Simulation summary

formula, space group, theory, unit cell volume (Z = 1) [Å³]
indium(III) nitride, "P6̄m2, #187", PW91, 27.16